| Formula | Symmetry | Theory | Result |
|---|---|---|---|
| monoclinic RbNaVSe₃ | C2/c, monoclinic | r²SCAN+rVV10 | cell volume V 671.3 Å³; number of atoms in the cell 24 |
| trigonal CaGaGeH | P3m1, trigonal | PET-OMat-S (machine-learned potential) | cell volume 71.34 Å³; number of formula units Z 1; volume per atom 17.84 Å³ |
| orthorhombic Th₂Re₅Si₅ | Amm2, orthorhombic | r2SCAN | unit cell volume (24 atoms) 417.4 Å³ |
| orthorhombic ordered Mg₂.₅Zn₀.₅Al | Cmcm, orthorhombic | r2SCAN | cell volume 635.5 Å³; number of atoms in the cell 32; volume per atom 19.86 Å³ |